Computed values

Fe4PtAl5 [P4/mmm, no. 123] | r2SCAN | electronic density of states N(E_F) with SO coupling 0.46 per eV per atom | E_coh with spin-orbit coupling 4.51 eV/atom
Yb2CdPb [Fm-3m, no. 225] | r2SCAN | Pb 6s electron count per atom (filled states) 1.4 | E_F-referenced center of mass of the occupied Pb 6s partial DOS -9.15 eV | Pb 6p electron count per atom (filled states) 3.0 | E_F-referenced center of mass of the occupied Pb 6p partial DOS -2.31 eV
matlockite-type PrOCl, conduction electrons | HSE06 | peak τ-scaled power factor σS²/τ at 600 K under the constraint abs(S) ≥ 100 μV K⁻¹ 8.5 ×10¹⁰ W/(m K² s)
Hf2CuGa3 [Cm] | r2SCAN | C11 238 GPa | C12 116 GPa | C13 46.0 GPa | C22 199 GPa | C23 115 GPa | C33 230 GPa
Fm-3m Al(110) on Cmc21 HfGeTe4(010) | r2SCAN+rVV10 with HSE06 band edges (remark: this method failed a lab check: a barrier's change between two metals on one substrate) | electron barrier height 0.656 eV | hole barrier height -0.00422 eV
ordered Si0.5Ge0.5 [P-6m2, no. 187], +2.4% shear strain between [0001] and [11-20] | DD-r2SCANH | computed band gap E_g 0.91 eV; vs lab value: Si0.5Ge0.5 (alloy, amorphous): optical gap 1.45 eV (film, hydrogenated a-Si,Ge:H, about 50 at.% Ge, glow discharge, Tauc plot)
Al7P3As3Sb [Imm2, no. 44] | TM (remark: doubtful: it includes the strain energy of another functional's geometry) | heat of formation -0.38 eV/atom
Ca2LaZn2In2 [R-3m, no. 166] | r2SCAN | PDOS(E_F) of calcium 3d orbitals per eV per atom of Ca 0.35 | PDOS(E_F) of lanthanum 5d orbitals per eV per atom of La 0.91 | PDOS(E_F) of lanthanum 4f orbitals per eV per atom of La 0.068 | PDOS(E_F) of zinc 3d orbitals per eV per atom of Zn 0.007 | PDOS(E_F) of indium 5s orbitals per eV per atom of In 0.007 | PDOS(E_F) of indium 5p orbitals per eV per atom of In 0.22
TaCrB2 [Amm2, no. 38] | PBEsol | heat of formation -0.65 eV/atom
SrIrZnGa2 [P4/mmm, no. 123] | r2SCAN | N(E_F) 0.58 per eV per atom
ZrIrP [Pnma, no. 62] | HISS | average DOS within approximately ±0.4 eV of the Fermi level 0.137 states/eV per atom
LiAlPo2 [I-42d, no. 122] | r2SCAN+rVV10 | main component V_zz of the EFG tensor at Li 0.05 ×10²¹ V/m² | asymmetry parameter of the electric field gradient at Li 0.00 | size of the Li NMR quadrupolar coupling C_Q 0.049 MHz | highest pure quadrupole resonance frequency of lithium 0.024 MHz | main component V_zz of the EFG tensor at Al 0.193 ×10²¹ V/m² | asymmetry parameter of the electric field gradient at Al 0.00
ZrMo6S8 [R-3] | r2SCAN | m_e* 1.20 m_0
BaYAgO3 [P21/m, no. 11], at 300 K | r2SCAN | phonon thermal conductivity 3.2 W m-1 K-1 | phonon thermal conductivity of the isotopically pure crystal 3.2 W m-1 K-1 | lattice contribution to the thermal conductivity with 100 nm grains 2.2 W m-1 K-1 | lattice thermal diffusivity 1.6 mm²/s | ρc_v 1.93 MJ/(m³ K) | heat-capacity-weighted mean anharmonic linewidth relative to frequency (%) 2.8
C16H15N3 [P-1, no. 2] | r2SCAN+rVV10 | heat of formation -0.02 eV/atom
Rb2MoBr6 [Fm-3m, no. 225] | r2SCAN+U+rVV10 | hull distance 3 meV/atom | mass density 4.34 g cm⁻³
Sr5Bi3 [P63/mcm, no. 193] | r2SCAN+rVV10 | main component V_zz of the EFG tensor at Bi 13.1 ×10²¹ V/m² | asymmetry parameter of the electric field gradient at Bi 0.66 | size of the Bi NMR quadrupolar coupling C_Q 134 MHz | highest pure quadrupole resonance frequency of bismuth 21.5 MHz
P42/mnm TaO2(110) on Fd-3m Ge(100) | r2SCAN+rVV10 with HSE06 band edges (remark: this method failed a lab check: a barrier's change between two metals on one substrate) | electron barrier height 0.888 eV | hole barrier height -0.217 eV
KFeMo2O8 [C2/c, no. 15] | r2SCAN+U | nearest-neighbour bond length d(Mo–O) 1.72 Å | nearest-neighbour bond length d(Fe–O) 1.99 Å | nearest-neighbour bond length d(K–O) 2.73 Å
PdC10N2H8Br2Cl2 [P-1, no. 2] | r2SCAN+rVV10 | C24 2.3 GPa | C25 -2.2 GPa | C26 1.5 GPa | C34 5.3 GPa | C35 -10.2 GPa | C36 -4.8 GPa
SrFeCmHfO6 [F-43m] | r2SCAN+U | abs(m_spin) on Fe (SOC) 3.99 μB | magnitude of the Cm spin magnetic moment with spin-orbit coupling 6.60 μB
BaSn2O3 [C2/c, no. 15], (110)-oriented surface, top layer O, then 2 Sn, O and Ba2O2, from the bulk band edges | r2SCAN | surface EA 3.09 eV
CaRh4In3 [P4/mmm] | r2SCAN | spectral extent of optical hyperbolicity 0.00 eV | average interband dielectric loss factor ε″ over the 800–2500 nm band 27
Ba3ThSe5S2 [Imm2, no. 44], Th monovacancy | HSE06 (remark: further charges may be stable) | E(4+/3+) - E_VBM 0.08 eV | E_CBM - E(4+/3+) 2.40 eV | E(3+/2+) - E_VBM 0.17 eV | E_CBM - E(3+/2+) 2.31 eV | E(2+/+) - E_VBM 0.30 eV | E_CBM - E(2+/+) 2.18 eV
phenakite-type Li2SeO4 | r2SCAN | vibrational frequency with the highest IR intensity 874 cm-1 | IR intensity of the most intense mode 476 km/mol | sum of IR intensities 2951 km/mol | highest longitudinal-optic (LO) polar mode frequency 945 cm-1
ScO2 [C2/m, no. 12] | r2SCAN | root-mean-square displacement of scandium atoms along a at 298 K 0.059 Å | rms displacement of Sc along the b axis at 298 K 0.059 Å | rms displacement of Sc along c at 298 K 0.059 Å | root-mean-square displacement of oxygen atoms along a at 298 K 0.063 Å | rms displacement of O along the b axis at 298 K 0.072 Å | rms displacement of O along c at 298 K 0.069 Å
amorphous Ag–Si–Sb–Se (15 at.% Ag, 24 at.% Si, 10 at.% Sb and 51 at.% Se) | r2SCAN with HSE06's shift (remark: a learned potential made the glass) | index of refraction (n) for 1550 nm light 2.936
collinsite (Ca2Mg(PO4)2·2H2O), Mg monovacancy | r2SCAN with HSE06 band edges (remark: further charges may be stable) | unpaired-electron count n_unp at a net charge of +2 0.00 | unpaired-electron count n_unp at a net charge of +1 1 | unpaired-electron count n_unp at a net charge of -1 1 | unpaired-electron count n_unp at a net charge of -2 0.00
TmPdGa5 [P4/mmm, no. 123] | r2SCAN | incompressibility 89 GPa
Y4Co2Ga5 [P2/m, no. 10] | r2SCAN (remark: metallic, and in good metals electrons carry most of the heat) | B/G ratio 2.37 | longitudinal elastic wave velocity (v_l) 4.36 km/s | sound velocity v_T (shear mode) 2.27 km/s | average acoustic velocity 2.54 km/s | θ_Debye 277 K | minimum lattice thermal conductivity κ_min 0.67 W m-1 K-1
Ba4PI2Br [P2/m, no. 10] | r2SCAN+rVV10 | nearest-neighbour bond length d(Ba–P) 3.13 Å | nearest-neighbour bond length d(Ba–Br) 3.31 Å | nearest-neighbour bond length d(Ba–I) 3.47 Å
Mo3B2 [P4/mbm, no. 127] | r2SCAN | C11 574 GPa | C12 177 GPa | C13 201 GPa | C33 532 GPa | C44 198 GPa | C66 158 GPa